DFT results

NbRh2Pt6 [P42/mnm, No. 136] by r2SCAN meta-GGA → plasma frequency 4.87 eV, rms Fermi velocity 3.79 ×10⁵ m/s, resistivity times mean free path 9.08 ×10⁻¹⁶ Ω m², lowest plasma frequency 4.73 eV, highest plasma frequency 4.94 eV, resistivity times mean free path along best axis 8.65 ×10⁻¹⁶ Ω m²
Mn5Pd4Au [P4/mmm, No. 123] by r2SCAN meta-GGA → plasma frequency 3.50 eV, rms Fermi velocity 6.02 ×10⁵ m/s, resistivity times mean free path 25.5 ×10⁻¹⁶ Ω m², lowest plasma frequency 1.79 eV, highest plasma frequency 4.10 eV, resistivity times mean free path along best axis 18.6 ×10⁻¹⁶ Ω m²
simple cubic tin by r2SCAN meta-GGA → plasma frequency 10.40 eV, rms Fermi velocity 14.8 ×10⁵ m/s, resistivity times mean free path 7.02 ×10⁻¹⁶ Ω m²
K5BaI6 [C2/m, No. 12] by r²SCAN+rVV10 → plasma frequency 1.84 eV, rms Fermi velocity 3.59 ×10⁵ m/s, resistivity times mean free path 54.2 ×10⁻¹⁶ Ω m², lowest plasma frequency 1.75 eV, highest plasma frequency 1.97 eV, resistivity times mean free path along best axis 47.4 ×10⁻¹⁶ Ω m²
MgPd2Ga2 [C2/c, No. 15] by r2SCAN meta-GGA → plasma frequency 4.64 eV, rms Fermi velocity 7.42 ×10⁵ m/s, resistivity times mean free path 17.8 ×10⁻¹⁶ Ω m², lowest plasma frequency 4.17 eV, highest plasma frequency 5.39 eV, resistivity times mean free path along best axis 14.5 ×10⁻¹⁶ Ω m²
Fe2Pd6Zn [Fmmm, No. 69] by r2SCAN meta-GGA → plasma frequency 3.60 eV, rms Fermi velocity 4.53 ×10⁵ m/s, resistivity times mean free path 19.5 ×10⁻¹⁶ Ω m², lowest plasma frequency 3.01 eV, highest plasma frequency 4.36 eV, resistivity times mean free path along best axis 14.3 ×10⁻¹⁶ Ω m²
CaY5Mg4 [P4/mmm] by r2SCAN meta-GGA → plasma frequency 2.00 eV, rms Fermi velocity 2.35 ×10⁵ m/s, resistivity times mean free path 33.2 ×10⁻¹⁶ Ω m², lowest plasma frequency 1.48 eV, highest plasma frequency 2.21 eV, resistivity times mean free path along best axis 27.7 ×10⁻¹⁶ Ω m²
Y3CoAl [C2/m] by r2SCAN meta-GGA → plasma frequency 1.86 eV, rms Fermi velocity 2.25 ×10⁵ m/s, resistivity times mean free path 34.5 ×10⁻¹⁶ Ω m², lowest plasma frequency 1.34 eV, highest plasma frequency 2.36 eV, resistivity times mean free path along best axis 20.7 ×10⁻¹⁶ Ω m²
Hf2ZrSn [Cmcm, No. 63] by r2SCAN meta-GGA → plasma frequency 2.70 eV, rms Fermi velocity 3.65 ×10⁵ m/s, resistivity times mean free path 26.0 ×10⁻¹⁶ Ω m², lowest plasma frequency 2.13 eV, highest plasma frequency 3.13 eV, resistivity times mean free path along best axis 19.1 ×10⁻¹⁶ Ω m²
YNi4Ge [Cmmm, No. 65] by r2SCAN meta-GGA → plasma frequency 4.37 eV, rms Fermi velocity 3.95 ×10⁵ m/s, resistivity times mean free path 11.2 ×10⁻¹⁶ Ω m², lowest plasma frequency 3.81 eV, highest plasma frequency 5.03 eV, resistivity times mean free path along best axis 9.49 ×10⁻¹⁶ Ω m²
Ca8Pt2Ga [C2/m, No. 12] by r2SCAN meta-GGA → plasma frequency 2.41 eV, rms Fermi velocity 3.36 ×10⁵ m/s, resistivity times mean free path 30.5 ×10⁻¹⁶ Ω m², lowest plasma frequency 2.25 eV, highest plasma frequency 2.64 eV, resistivity times mean free path along best axis 26.3 ×10⁻¹⁶ Ω m²
Ni3Ga [P63/mmc, No. 194] by r2SCAN meta-GGA → plasma frequency 2.76 eV, rms Fermi velocity 2.16 ×10⁵ m/s, resistivity times mean free path 15.8 ×10⁻¹⁶ Ω m², lowest plasma frequency 2.01 eV, highest plasma frequency 3.84 eV, resistivity times mean free path along best axis 8.82 ×10⁻¹⁶ Ω m²
MgInAs [R-3m] by r²SCAN+rVV10 → plasma frequency 2.44 eV, rms Fermi velocity 5.85 ×10⁵ m/s, resistivity times mean free path 49.2 ×10⁻¹⁶ Ω m², lowest plasma frequency 2.14 eV, highest plasma frequency 2.58 eV, resistivity times mean free path along best axis 43.8 ×10⁻¹⁶ Ω m²
Ti3Ru2Pt [P4/mmm] by r2SCAN meta-GGA → plasma frequency 4.02 eV, rms Fermi velocity 3.41 ×10⁵ m/s, resistivity times mean free path 11.5 ×10⁻¹⁶ Ω m², lowest plasma frequency 2.81 eV, highest plasma frequency 4.51 eV, resistivity times mean free path along best axis 9.04 ×10⁻¹⁶ Ω m²
Nb15Rh [Pm-3m, No. 221] by r2SCAN meta-GGA → plasma frequency 6.61 eV, rms Fermi velocity 5.36 ×10⁵ m/s, resistivity times mean free path 6.61 ×10⁻¹⁶ Ω m²
MgIrGe2 [Cmcm] by r2SCAN meta-GGA → plasma frequency 4.18 eV, rms Fermi velocity 6.59 ×10⁵ m/s, resistivity times mean free path 20.3 ×10⁻¹⁶ Ω m², lowest plasma frequency 3.72 eV, highest plasma frequency 4.70 eV, resistivity times mean free path along best axis 17.0 ×10⁻¹⁶ Ω m²